Computed values

| formula | space group | functional | mean atomic volume [Å^3/atom] |
|---|---|---|---|
| InGaSb₂ (indium gallium antimonide) | Pmc2₁ | PBEsol | 31.5 |
| HgCd4Te5 | I-4 | r2SCAN | 35.2 |